Hf2IrPdSi2 (P2_1/c, #14), 2/2 SL by DFT (PBEsol) -> calculated electronic band gap 0.0 eV
PtCu3Al6 (P3m1, #156), +2.4% (0001) biaxial strain by HSE06 hybrid DFT -> calculated electronic band gap 0.0 eV